| Crystal | Symmetry | Case | Functional | (+/0) donor level above the valence band [eV] | (+/0) donor level below the conduction band [eV] | (0/-) acceptor level above the valence band [eV] | (0/-) acceptor level below the conduction band [eV] |
|---|---|---|---|---|---|---|---|
| AgIn5Se8 | P-42m | Se on In's site, site 4m at 0 0.5 0.25 | hybrid DFT (HSE06) | 0.23 | 0.95 | 0.62 | 0.56 |